Simulation summary

Formula & Symmetry & Theory & Remark & Total magnetic moment [μB/formula unit] \\
\hline
KTlMnCl6 & R3, no. 146 & r2SCAN+U & - & 0.00 \\
PrOCl & P4/nmm, no. 129 & PBE & other calculations of this phase find no net moment & 2.00 \\
YbMg2Bi2 & P-3m1, no. 164 & r2SCAN+rVV10 & - & 0.00 \\
La3LuGe3 & R3c, no. 161 & r²SCAN & - & 0.00 \\
Co4O3(PO4)2 & P-1, no. 2 & r2SCAN+U & - & 0.00 \\
LaAl3S6 & R3, no. 146 & r²SCAN & - & 0.00 \\
Zn3Sn3P4 & P-1, no. 2 & r2SCAN+rVV10 & - & 0.00 \\
UPS & P4/nmm & PBEsol & - & 2.00 \\
NpGa2 & P6/mmm, no. 191 & LDA & other calculations of this phase find no net moment & 3.33 \\
antiperovskite Cr3GaN & Pm-3m, no. 221 & PBEsol & - & 0.00 \\
Ca4AsCl5 & R-3m, no. 166 & r²SCAN & - & 0.00 \\
Ca3Fe2O5 & Immm, no. 71 & PBE+U & - & 0.00 \\